First-principles data

Within r²SCAN+rVV10, Hg2TaV2S6 [P-1] is found to have a distance to the convex hull of 74 meV/atom, a cohesive energy per atom of 4.36 eV/atom, a N(EF) of 0.33 per eV per atom, an unrenormalised electronic heat capacity coefficient of 8.5 mJ/(mol K²), a theoretical density of 5.81 g/cm³ and a formation energy with SOC of -0.881 eV/atom.
Ti6GaSb [Amm2] was studied in r²SCAN, where its distance to the convex hull equals 14 meV/atom, its cohesive energy per atom equals 4.57 eV/atom, its N(EF) equals 0.67 per eV per atom, its unrenormalised electronic heat capacity coefficient equals 12.64 mJ/(mol K²), its theoretical density equals 5.82 g/cm³ and its formation energy with SOC equals -0.380 eV/atom.
Mg4RhPd [P4/mmm] was studied in r²SCAN, where its distance to the convex hull equals 8 meV/atom, its cohesive energy per atom equals 3.20 eV/atom, its N(EF) equals 0.32 per eV per atom, its unrenormalised electronic heat capacity coefficient equals 4.50 mJ/(mol K²) and its theoretical density equals 4.89 g/cm³.
Cu2Al3 [P-3m1] was studied in r²SCAN, where its distance to the convex hull equals 29 meV/atom, its cohesive energy per atom equals 3.91 eV/atom, its N(EF) equals 0.19 per eV per atom, its unrenormalised electronic heat capacity coefficient equals 2.25 mJ/(mol K²) and its theoretical density equals 4.75 g/cm³.
La3TeO7 [Cmcm] was studied in r²SCAN, where its distance to the convex hull equals 86 meV/atom, its cohesive energy per atom equals 6.00 eV/atom, its N(EF) equals 0.11 per eV per atom, its unrenormalised electronic heat capacity coefficient equals 2.8 mJ/(mol K²), its theoretical density equals 6.31 g/cm³ and its formation energy with SOC equals -2.912 eV/atom.
K3Li2F6 [Fmmm] was studied in r²SCAN, where its distance to the convex hull equals 34 meV/atom, its cohesive energy per atom equals 3.74 eV/atom, its N(EF) equals 0.30 per eV per atom, its unrenormalised electronic heat capacity coefficient equals 7.8 mJ/(mol K²) and its theoretical density equals 2.58 g/cm³.
Within r²SCAN+rVV10, V7Te12 [C2/m] is found to have a distance to the convex hull of 135 meV/atom, a cohesive energy per atom of 3.83 eV/atom, a N(EF) of 0.25 per eV per atom, an unrenormalised electronic heat capacity coefficient of 11.2 mJ/(mol K²), a theoretical density of 6.56 g/cm³ and a formation energy with SOC of -0.424 eV/atom.
CrSeS [R3m] was studied in r²SCAN+rVV10, where its distance to the convex hull equals 120 meV/atom, its cohesive energy per atom equals 3.88 eV/atom, its N(EF) equals 0.52 per eV per atom, its unrenormalised electronic heat capacity coefficient equals 3.69 mJ/(mol K²) and its theoretical density equals 4.62 g/cm³.
MgPd4Sn3 [I4/mmm] was studied in r²SCAN, where its distance to the convex hull equals 93 meV/atom, its cohesive energy per atom equals 3.98 eV/atom, its N(EF) equals 0.34 per eV per atom, its unrenormalised electronic heat capacity coefficient equals 6.32 mJ/(mol K²), its theoretical density equals 9.52 g/cm³ and its formation energy with SOC equals -0.483 eV/atom.
Within r²SCAN, LaFeRhSi2 [I-4m2] is found to have a distance to the convex hull of 42 meV/atom, a cohesive energy per atom of 5.46 eV/atom, a N(EF) of 0.58 per eV per atom, an unrenormalised electronic heat capacity coefficient of 6.85 mJ/(mol K²) and a theoretical density of 6.81 g/cm³.
Within r²SCAN, Mo2CoNi [Pmmm] is found to have a distance to the convex hull of 99 meV/atom, a cohesive energy per atom of 5.08 eV/atom, a N(EF) of 0.71 per eV per atom, an unrenormalised electronic heat capacity coefficient of 6.64 mJ/(mol K²) and a theoretical density of 9.90 g/cm³.
Ba2Mg4AgGe3 [P-4m2] was studied in r²SCAN, where its distance to the convex hull equals 50 meV/atom, its cohesive energy per atom equals 3.01 eV/atom, its N(EF) equals 0.20 per eV per atom, its unrenormalised electronic heat capacity coefficient equals 4.8 mJ/(mol K²) and its theoretical density equals 4.62 g/cm³.
Within r²SCAN, Ca2Ni2Ge3 [Cmcm] is found to have a distance to the convex hull of 100 meV/atom, a cohesive energy per atom of 4.10 eV/atom, a N(EF) of 0.44 per eV per atom, an unrenormalised electronic heat capacity coefficient of 7.28 mJ/(mol K²) and a theoretical density of 5.51 g/cm³.
Mg4In10Ga [I4/m] was studied in r²SCAN, where its distance to the convex hull equals 83 meV/atom, its cohesive energy per atom equals 2.26 eV/atom, its N(EF) equals 0.40 per eV per atom, its unrenormalised electronic heat capacity coefficient equals 14.1 mJ/(mol K²) and its theoretical density equals 5.55 g/cm³.
Within r²SCAN, WFe14Ge [Cmmm] is found to have a distance to the convex hull of 62 meV/atom, a cohesive energy per atom of 4.79 eV/atom, a N(EF) of 0.59 per eV per atom, an unrenormalised electronic heat capacity coefficient of 22.2 mJ/(mol K²), a theoretical density of 8.95 g/cm³ and a formation energy with SOC of 0.030 eV/atom.
Sr4Pd2Au [Cm] was studied in r²SCAN, where its distance to the convex hull equals 20 meV/atom, its cohesive energy per atom equals 3.29 eV/atom, its N(EF) equals 0.38 per eV per atom, its unrenormalised electronic heat capacity coefficient equals 6.30 mJ/(mol K²), its theoretical density equals 5.66 g/cm³ and its formation energy with SOC equals -0.597 eV/atom.
Within r²SCAN, Ba3AuAl4 [Pmmn] is found to have a distance to the convex hull of 65 meV/atom, a cohesive energy per atom of 3.37 eV/atom, a N(EF) of 0.36 per eV per atom, an unrenormalised electronic heat capacity coefficient of 6.88 mJ/(mol K²), a theoretical density of 4.67 g/cm³ and a formation energy with SOC of -0.392 eV/atom.
Within r²SCAN, Y2Rh5Sb2 [P4/mmm] is found to have a distance to the convex hull of 173 meV/atom, a cohesive energy per atom of 5.11 eV/atom, a N(EF) of 0.70 per eV per atom, an unrenormalised electronic heat capacity coefficient of 14.76 mJ/(mol K²), a theoretical density of 9.07 g/cm³ and a formation energy with SOC of -0.606 eV/atom.
As measured, Ce2Zn17 (R-3m) has a Sommerfeld coefficient of 160 mJ/(mol K²) (linear term extracted from paramagnetic state above 5 TN, specific heat). Within r²SCAN, Ce2Zn17 [P63/mmc] is found to have a distance to the convex hull of 0.0 meV/atom, a cohesive energy per atom of 2.01 eV/atom, a N(EF) of 0.34 per eV per atom, an unrenormalised electronic heat capacity coefficient of 15.2 mJ/(mol K²) and a theoretical density of 7.64 g/cm³.
Within r²SCAN, ScFe8Al3 [P3m1] is found to have a distance to the convex hull of 134 meV/atom, a cohesive energy per atom of 4.43 eV/atom, a N(EF) of 0.71 per eV per atom, an unrenormalised electronic heat capacity coefficient of 20.0 mJ/(mol K²) and a theoretical density of 5.99 g/cm³.
Within r²SCAN, MgAg2Ga [Fm-3m] is found to have a distance to the convex hull of 8 meV/atom, a cohesive energy per atom of 2.69 eV/atom, a N(EF) of 0.20 per eV per atom, an unrenormalised electronic heat capacity coefficient of 1.92 mJ/(mol K²) and a theoretical density of 7.57 g/cm³.
In experiments on Mn3P2 (phase not stated), the density is 5.12 g/cm³ (291 K). Within r²SCAN, Mn3P2 [P-4m2] is found to have a distance to the convex hull of 0.0 meV/atom, a cohesive energy per atom of 3.88 eV/atom, a N(EF) of 0.21 per eV per atom, an unrenormalised electronic heat capacity coefficient of 2.45 mJ/(mol K²) and a theoretical density of 5.02 g/cm³.
Within r²SCAN+rVV10, Rb3PaU2S6 [C2/m] is found to have a distance to the convex hull of 11 meV/atom, a cohesive energy per atom of 5.07 eV/atom, a N(EF) of 0.43 per eV per atom, an unrenormalised electronic heat capacity coefficient of 12.1 mJ/(mol K²), a theoretical density of 5.79 g/cm³ and a formation energy with SOC of -1.737 eV/atom.
Within r²SCAN, Sc6Mn2Ga [Immm] is found to have a distance to the convex hull of 66 meV/atom, a cohesive energy per atom of 3.88 eV/atom, a N(EF) of 0.87 per eV per atom, an unrenormalised electronic heat capacity coefficient of 18.45 mJ/(mol K²) and a theoretical density of 3.96 g/cm³.
Sc3InAl [Cmcm] was studied in r²SCAN, where its distance to the convex hull equals 81 meV/atom, its cohesive energy per atom equals 4.01 eV/atom, its N(EF) equals 0.68 per eV per atom, its unrenormalised electronic heat capacity coefficient equals 8.00 mJ/(mol K²) and its theoretical density equals 4.24 g/cm³.
Within r²SCAN+rVV10, Ba12Pd5Ag [C2/m] is found to have a distance to the convex hull of 15 meV/atom, a cohesive energy per atom of 3.26 eV/atom, a N(EF) of 0.60 per eV per atom, an unrenormalised electronic heat capacity coefficient of 25.6 mJ/(mol K²) and a theoretical density of 4.60 g/cm³.
Sc3Pd2In3 [P-62m] was studied in r²SCAN, where its distance to the convex hull equals 1 meV/atom, its cohesive energy per atom equals 4.20 eV/atom, its N(EF) equals 0.56 per eV per atom, its unrenormalised electronic heat capacity coefficient equals 10.56 mJ/(mol K²) and its theoretical density equals 7.08 g/cm³.
NbPt9Al2 [P4/mmm] was studied in r²SCAN, where its distance to the convex hull equals 0.0 meV/atom, its cohesive energy per atom equals 6.13 eV/atom, its N(EF) equals 0.40 per eV per atom, its unrenormalised electronic heat capacity coefficient equals 11.3 mJ/(mol K²), its theoretical density equals 17.48 g/cm³ and its formation energy with SOC equals -0.713 eV/atom.
Ti3NiIr2In2Ga [Amm2] was studied in r²SCAN, where its distance to the convex hull equals 16 meV/atom, its cohesive energy per atom equals 5.16 eV/atom, its N(EF) equals 0.22 per eV per atom, its unrenormalised electronic heat capacity coefficient equals 4.59 mJ/(mol K²), its theoretical density equals 10.31 g/cm³ and its formation energy with SOC equals -0.644 eV/atom.
Gd2RuSi2 [C2/m] was studied in r²SCAN, where its distance to the convex hull equals 0.0 meV/atom, its cohesive energy per atom equals 5.60 eV/atom, its N(EF) equals 0.47 per eV per atom, its unrenormalised electronic heat capacity coefficient equals 5.55 mJ/(mol K²) and its theoretical density equals 7.76 g/cm³.
TiTa2Ir [Ama2] was studied in r²SCAN, where its distance to the convex hull equals 0.0 meV/atom, its cohesive energy per atom equals 7.51 eV/atom, its N(EF) equals 0.63 per eV per atom, its unrenormalised electronic heat capacity coefficient equals 5.96 mJ/(mol K²), its theoretical density equals 15.18 g/cm³ and its formation energy with SOC equals -0.603 eV/atom.
Within r²SCAN, FeRh2Al3 [P4/mmm] is found to have a distance to the convex hull of 22 meV/atom, a cohesive energy per atom of 5.22 eV/atom, a N(EF) of 0.33 per eV per atom, an unrenormalised electronic heat capacity coefficient of 4.62 mJ/(mol K²) and a theoretical density of 7.31 g/cm³.